Calculated properties

r2SCAN gives Ga4Ni5Sr2 (Fmmm, orthorhombic) a ΔE_hull of 31 meV/atom, a cohesive energy of 3.86 eV/atom, a total density of states (TDOS) at EF of 0.52 per eV per atom, a γ_band of 13.4 mJ/(mol K²) and a density of 6.62 g/cc.
r2SCAN gives SnAu8Cu2 (C2/m, monoclinic) a ΔE_hull of 38 meV/atom, a cohesive energy of 3.50 eV/atom, a total density of states (TDOS) at EF of 0.26 per eV per atom, a γ_band of 6.8 mJ/(mol K²), a density of 16.14 g/cc and a SOC-corrected formation energy of -0.012 eV/atom.
PET-OMAD-S (machine-learned potential) gives molybdenum diarsenide (MoAs2) (C2/m, monoclinic) (at 5 GPa) a wavenumber of the lowest-lying optical phonon at the Brillouin zone centre (negative if imaginary) of 145.6 1/cm, a mean linear expansion coefficient α at room temperature of 7.245 ×10⁻⁶ K⁻¹, an average Grüneisen parameter at room temperature of 1.508, a CP(T = 300 K) of 69.60 J/(mol K) and a S(298.15 K) of 84.42 J/(mol K).
r²SCAN, harmonic gives 2H delafossite silver aluminium oxide (AgAlO2) a band-edge frequency ratio f_upper/f_lower of the first phononic bandgap calculated with r2SCAN (1 if no gap exists) of 1, a r2SCAN zero-point vibrational energy of 72.7 meV/atom and a S_vib(298 K, r2SCAN) of 70.4 J/(mol K).
r2SCAN gives ScCu2Rb2S4 (C2/m, monoclinic) a ΔE_hull of 4 meV/atom, a cohesive energy of 4.06 eV/atom, a total density of states (TDOS) at EF of 0.33 per eV per atom, a γ_band of 7.02 mJ/(mol K²) and a density of 3.96 g/cc.
r2SCAN gives AgFe2Zr6 (Immm, orthorhombic) a ΔE_hull of 135 meV/atom, a cohesive energy of 5.11 eV/atom, a total density of states (TDOS) at EF of 0.85 per eV per atom, a γ_band of 17.91 mJ/(mol K²) and a density of 7.08 g/cc.
r2SCAN predicts that Al3PtZr3Ge2 (P-62m, hexagonal) has a ΔE_hull of 82 meV/atom, a cohesive energy of 5.40 eV/atom, a total density of states (TDOS) at EF of 0.63 per eV per atom, a γ_band of 13.32 mJ/(mol K²), a density of 7.29 g/cc and a SOC-corrected formation energy of -0.815 eV/atom.
PBEsol+DMFT predicts that Ti4CrMoNi2 (P4/mmm) has a Sommerfeld coefficient γ of 25.240 mJ/(mol K²).
r²SCAN+DMFT at 600 K with a fixed double counting predicts that CoNi2S6 (P-3, trigonal) (double counting: fixed, bands: r2scan, kelvin: 600) has a magnetic-ion contribution to the states at the poorer edge of the DMFT gap (0 if there is no gap or a wide band sets it) of 0.00 % and an electronic heat capacity coefficient by DMFT of 31.5 mJ/(mol K²).
r2SCAN predicts that Sc6GeAs2Se3 (C2/m, monoclinic) has a ΔE_hull of 2 meV/atom, a cohesive energy of 5.11 eV/atom, a total density of states (TDOS) at EF of 0.32 per eV per atom, a γ_band of 9.1 mJ/(mol K²) and a density of 4.89 g/cc.
PBEsol+DMFT predicts that Pd3Co (R-3m, rhombohedral) has a Sommerfeld coefficient γ of 98.92 mJ/(mol K²).
r2SCAN gives EuCeN2 (R-3m, rhombohedral) a ΔE_hull of 0.0 meV/atom, a cohesive energy of 5.45 eV/atom, a total density of states (TDOS) at EF of 0.76 per eV per atom, a γ_band of 7.20 mJ/(mol K²) and a density of 8.12 g/cc.
r2SCAN gives monazite-type strontium selenate (SrSeO4) a constant-volume heat capacity at 50 K of 28.2 J/(mol K), a constant-volume heat capacity at 100 K of 60.0 J/(mol K), a constant-volume heat capacity at 200 K of 93.6 J/(mol K), a constant-volume heat capacity at 298 K of 112.2 J/(mol K), a constant-volume heat capacity at 600 K of 136.2 J/(mol K) and a constant-volume heat capacity at 1000 K of 144.0 J/(mol K).
PBEsol+DMFT predicts that NiRhPdGa (F-43m) has a Sommerfeld coefficient γ of 33.424 mJ/(mol K²).
r2SCAN gives OsYbB2 (Pnma, orthorhombic) a ΔE_hull of 0.0 meV/atom, a cohesive energy of 6.19 eV/atom, a total density of states (TDOS) at EF of 0.22 per eV per atom, a γ_band of 2.08 mJ/(mol K²), a density of 13.32 g/cc and a SOC-corrected formation energy of -0.578 eV/atom.
r2SCAN predicts that Fe5NbZr2B2 (P4/mbm, tetragonal) has a ΔE_hull of 217 meV/atom, a cohesive energy of 5.56 eV/atom, a total density of states (TDOS) at EF of 0.36 per eV per atom, a γ_band of 8.4 mJ/(mol K²) and a density of 8.08 g/cc.
r2SCAN gives Rh3Ca2Si (P63/mmc, hexagonal) a ΔE_hull of 68 meV/atom, a cohesive energy of 4.86 eV/atom, a total density of states (TDOS) at EF of 0.66 per eV per atom, a γ_band of 9.36 mJ/(mol K²) and a density of 6.75 g/cc.
PBEsol gives Y3MgN (Pm-3m, cubic) a wavenumber of the lowest-lying optical phonon at the Brillouin zone centre (negative if imaginary) of 118.2 1/cm, a mean linear expansion coefficient α at room temperature of 8.964 ×10⁻⁶ K⁻¹, an average Grüneisen parameter at room temperature of 1.184, a CP(T = 300 K) of 119.20 J/(mol K) and a S(298.15 K) of 159.90 J/(mol K).
PBEsol+DMFT gives Pt2Nb (Immm, orthorhombic) a Sommerfeld coefficient γ of 4.053 mJ/(mol K²).
r²SCAN+rVV10 gives SrIn2Se4 (Cccm) a constant-volume heat capacity at 50 K of 76.3 J/(mol K), a constant-volume heat capacity at 100 K of 130.2 J/(mol K), a constant-volume heat capacity at 200 K of 161.0 J/(mol K), a constant-volume heat capacity at 298 K of 168.0 J/(mol K), a constant-volume heat capacity at 600 K of 172.9 J/(mol K) and a constant-volume heat capacity at 1000 K of 174.3 J/(mol K).
r2SCAN gives La4Ag (I4/m) a cohesive energy of 3.83 eV/atom, a total density of states (TDOS) at EF of 1.11 per eV per atom, a γ_band of 13.15 mJ/(mol K²) and a density of 6.44 g/cc.
r2SCAN gives CoFeCaSi2 (I-4m2, tetragonal) a ΔE_hull of 54 meV/atom, a cohesive energy of 4.58 eV/atom, a total density of states (TDOS) at EF of 0.49 per eV per atom, a γ_band of 5.75 mJ/(mol K²) and a density of 4.63 g/cc.
PBEsol gives CaZrO3 (R3c) a wavenumber of the lowest-lying optical phonon at the Brillouin zone centre (negative if imaginary) of 176.4 1/cm, an average high-frequency dielectric constant of 4.529, a mean linear expansion coefficient α at room temperature of 5.473 ×10⁻⁶ K⁻¹, an average Grüneisen parameter at room temperature of 0.973, a CP(T = 300 K) of 100.55 J/(mol K) and a S(298.15 K) of 98.55 J/(mol K). In experiments on CaZrO3 (Pnma), the heat capacity is 23.88 cal/(mol K) (298 K) and the standard entropy is 100.08 J/(mol K) (298 K). In experiments on CaZrO3 (monoclinic), the linear thermal expansion coefficient is 10.46 10⁻⁶/K (298 to 1273 K).
r2SCAN predicts that zirconium diphosphide (ZrP2) (Pnma, orthorhombic) has a ΔE_hull of 0.0 meV/atom, a cohesive energy of 5.24 eV/atom, a total density of states (TDOS) at EF of 0.13 per eV per atom, a γ_band of 0.90 mJ/(mol K²) and a density of 5.03 g/cc. In experiments on it, the density is 5.098 g/cm³ (X-ray).